First-principles data

According to HSE06+D3(BJ), 2H-tantalum(IV) sulfide (-1.2% uniaxial strain parallel to [1$\bar{1}$00]) has a DOS within ~0.2 eV of E$_F$ of 0.593 states/eV per atom, a strain energy E$_s$ of 1.694 meV/atom and a longitudinal stress in uniaxial tension (+) or compression (−) of -2.526 GPa.

According to r2SCAN+rVV10, Sr$_2$AgAuSb$_2$ (strontium silver gold antimonide) [P$\bar{6}$m2] has a stiffness coefficient c$_{11}$ of 130 GPa, a stiffness coefficient c$_{12}$ of 53.5 GPa, a stiffness coefficient c$_{13}$ of 23.6 GPa, a stiffness coefficient c$_{33}$ of 62.9 GPa and a stiffness coefficient c$_{44}$ of 27.2 GPa.

At the rVV10 level, GeSc$_2$STe$_3$ [R3m] (biaxial ε$_∥$ = -0.5%, (0001) plane) shows a lowest optical phonon frequency at Γ (imaginary shown as negative) of 32.94 cm^-1.

According to r2SCAN meta-GGA, intermetallic Sc$_4$MgRhIr$_2$ [R$\bar{3}$m] has an optical absorption per unit volume of a small spherical particle in water between 400 and 700 nm of 19 μm²/μm³ and an optical absorption per unit volume of a small spherical particle in water between 700 and 1350 nm of 4.5 μm²/μm³.

According to r2SCAN+U, NiSi(BO$_3$)$_2$ [R$\bar{3}$] has an E$_f$ of -2.47 eV per atom.

According to LAK, RuBiO$_3$ (ruthenium bismuth oxide) [Pm$\bar{3}$m] has a DOS within ~0.4 eV of E$_F$ of 0.791 states/eV per atom.

At the r2SCAN meta-GGA level, AgGeTaO$_5$ [C2/c] shows a Ta 5d PDOS per atom integrated over occupied states of 2.3, a centre of gravity of the occupied Ta 5d states with respect to the top of the valence band of -4.84 eV, an O 2p PDOS per atom integrated over occupied states of 5.0 and a centre of gravity of the occupied O 2p states with respect to the top of the valence band of -3.50 eV.

At the r2SCAN+U shifted to the HSE06 gap level, Ag₃UI₂Cl₆ [#12] shows a refractive index n (λ → ∞) of 2.07, an ε$_∞$ of 4.30, an index of refraction at 589 nm of 2.56, a static electronic birefringence of 0.176, a refractive-index anisotropy at 589 nm of 0.499 and a threshold energy for direct absorption of 1 per micrometer of 2.00 eV.

According to HSE06 hybrid DFT, Hg$_5$At$_2$ [C2/m] has a calculated minimum direct band gap of 0.79 eV, a calculated band gap including spin-orbit coupling of 0.21 eV and a calculated minimum direct band gap with spin-orbit coupling of 0.55 eV.

At the r2SCAN+rVV10 level, CoBiS$_3$ (cobalt bismuth sulfide) [C2/m] shows an effective mass of electrons of 0.24 m_e.

According to r2SCAN meta-GGA, intermetallic Pd$_4$Cu$_3$Ga$_2$ [P$\bar{3}$m1] has an optical absorption per unit volume of a small spherical particle in water between 400 and 700 nm of 27 μm²/μm³ and an optical absorption per unit volume of a small spherical particle in water between 700 and 1350 nm of 3.7 μm²/μm³.

At the r2SCAN meta-GGA level, intermetallic La$_2$Pd$_2$Ag$_3$ [C2/m] (remark: metallic, and in good metals electrons carry most of the heat) shows a ratio of bulk to shear moduli (K/G) of 3.54, a compressional wave velocity of 3.59 km s⁻¹, a transverse elastic wave velocity v$_t$ of 1.63 km s⁻¹, an average elastic wave velocity v$_m$ of 1.83 km s⁻¹, a Debye temperature of 194 K and a minimum lattice contribution to the thermal conductivity of 0.48 W m-1 K-1.

At the r2SCAN+rVV10 level, YMnTe3 [P4/nmm] shows a maximum atomic magnetic moment μ$_{max}$ of 4.17 Bohr magnetons, a magnetization of 0.00 T, an absolute spin polarisation at the Fermi level of 0.00 % and an energetic preference for ferromagnetism over the lowest-lying alternative ordering of -351 meV per magnetic atom.

At the PET-OMat-S (machine-learned potential) level, aluminum on the gallium site (site 2 of 6) in Ga$_3$P$_2$As [P3m1] (1 in every 24 substituted) shows a substitution energy E$_{sub}$ of -0.39 eV.

According to r2SCAN meta-GGA, intermetallic Tm$_3$Ni$_6$Al$_2$ [Im$\bar{3}$m] has an unscreened Drude plasma frequency ħω_p of 2.41 eV, an energy of the lowest-lying plasmon of 14.67 eV, a −ε′/ε″ (633 nm) of 0.26, a fraction of incident sunlight absorbed by an opaque specimen of 39 %, a luminous transmittance of a 10 nm thick film of 21 % and an average interband dielectric loss factor ε″ over the 800–2500 nm band of 45.

According to r2SCAN meta-GGA, the N 1s core level of La$_3$Si$_6$N$_{11}$ [P4bm] (reference: TiN, in space group 225) has a core-level-to-VBM binding energy difference of 395.52 eV, a XPS chemical shift of -1.65 eV, an initial-state shift of -2.93 eV and a final-state contribution to the core-level shift of 1.28 eV.

According to r2SCAN+rVV10, Ba$_3$CrS$_5$ (barium chromium sulfide) [P6$_3$/mcm] has an average partial charge on barium by Bader partitioning of 1.45 e, an average partial charge on chromium by Bader partitioning of 1.39 e and an average partial charge on sulfur by Bader partitioning of -1.15 e.

At the r2SCAN+rVV10 level, P63/mmc Mg(0001) on P63mc AlN(0001)A (remark: this method failed a lab check: work of separation) shows a work of separation of 2.38 J m-2.

At the HSE12s level, MgRhPdGa [F-43m] shows an atomic volume of 14.2 Å³ per atom.

At the r2SCAN+rVV10 with HSE06 band edges level, LiAlSi(110) (F$\bar{4}$3m)/GaAs(110) (F$\bar{4}$3m) shows a valence-band offset (LiAlSi minus GaAs) of 0.709 eV and a conduction-band offset (LiAlSi minus GaAs) of -0.133 eV.

At the r2SCAN+rVV10 with HSE06 band edges level, oxygen on the antimony site in Ga$_4$GeSb$_2$Te [I$\bar{4}$2m] shows a (+/−) defect level above the top of the valence band of 0.30 eV and a (+/−) defect level below the bottom of the conduction band of 0.61 eV.

According to HSE06+SOC, the junction between Ga$_{0.8125}$In$_{0.1875}$As and Ge on GaAs(110) has a valence-band offset (Ga0.8125In0.1875As minus Ge) of -0.463 eV, a calculated band gap of Ga0.8125In0.1875As of 1.057 eV and a calculated band gap of Ge of 0.711 eV.

At the DFT (PBEsol) level, ordered SrSe$_{0.5}$Te$_{0.5}$ [P4/nmm] shows a lowest optical phonon frequency at Γ (imaginary shown as negative) of -45.47 cm^-1, a mean electronic dielectric constant ε$_∞$ of 5.739, an isotropically averaged refractive index n(λ → ∞) of 2.396 and a signed birefringence (n$_ε$ − n$_ω$) of -0.016.

According to r2SCAN meta-GGA, intermetallic NiIr$_2$Zn [Cm] has a bare plasma frequency ω$_{pl}$ of 4.41 eV, a √⟨v_F²⟩ of 3.98 ×10⁵ m/s, a ρ$_{0λ}$ product of 10.7 ×10⁻¹⁶ Ω m², an ω$_p$,min of 3.25 eV, an ω$_p$,max of 5.54 eV and a ρ$_{0λ}$ along the best axis of 7.28 ×10⁻¹⁶ Ω m².